| crystal | space group | case | functional | formation energy [eV/atom] |
|---|---|---|---|---|
| Ba2PdAg | Fm-3m, no. 225 | - | r²SCAN+rVV10 | -0.37 |
| Li2CuP | P63/mmc, no. 194 | - | r²SCAN+rVV10 | -0.62 |
| Li10Hg2S7 | Fmm2, no. 42 | - | LDA | -1.14 |
| ZrZnPN | P3m1 | - | HSE06+D3 | -0.94 |
| USc2Zr2Pt5 | Cmcm, no. 63 | - | r²SCAN | -1.15 |
| Lu5YNiCu3 | P4mm, no. 99 | - | r²SCAN | -0.23 |
| CuGa | Cmcm, no. 63 | - | r²SCAN+rVV10 | -0.02 |
| Li6BiSb | P4/mmm, no. 123 | 1/1 superlattice | GGA-PBEsol | -0.61 |